First-principles data

Q: What does HSE06+D3(BJ) give for trigonal NbWS3Se (space group P3m1, trigonal)?
A: The K0 is 71 GPa.

Task: estimate the SCAN+rVV10 result for monoclinic Ba4N4ClF (space group C2, monoclinic).
Answer: calculated band gap 0.0 eV

Task: estimate the HSE06+SOC result for free holes in trigonal palladium thiophosphate (Pd3P2S8) (space group P-3m1, trigonal).
Answer: Seebeck coefficient at 300 K and a carrier concentration of 1e+18 cm⁻³ 561 μV K⁻¹, Seebeck coefficient at 300 K and a carrier concentration of 1e+19 cm⁻³ 366 μV K⁻¹, Seebeck coefficient at 300 K and a carrier concentration of 1e+20 cm⁻³ 188 μV K⁻¹ and Seebeck coefficient at 300 K and a carrier concentration of 1e+21 cm⁻³ 77 μV K⁻¹

Task: estimate the r²SCAN+U+rVV10 result for trigonal TlSrCrCl6 (space group P-31c, trigonal).
Answer: energy above the ground-state hull 77 meV atom⁻¹, theoretical density 3.51 g/cm3 and formation energy E_f calculated with spin–orbit coupling (SOC) -1.767 eV/atom